Calculated properties

r²SCAN run on MnTiVS4 [No. 8], (010) facet, slab thickness = 8.1 Å (remark: doubtful) finished: surface energy γ = 0.73 J m⁻²
r²SCAN run on Sr2LaCu3O7 [Pmmm] finished: electronic DOS at the Fermi energy = 0.19 per eV per atom
r²SCAN run on CaLa2Mg [No. 71] finished: imaginary part of the interband dielectric function at 3 eV = 6.6, imaginary part of the interband dielectric function at 5 eV = 2.9
PET-OMAD-S (machine-learned potential) run on Sc2YAl2N5 [No. 160] finished: elastic stiffness coefficient c44 = 135.9 GPa, Voigt-Reuss-Hill Poisson ratio ν_VRH = 0.206, longitudinal wave velocity of the polycrystalline aggregate = 9.159 km/s, polycrystalline shear wave velocity = 5.570 km/s, Debye characteristic temperature from elastic data = 834.0 K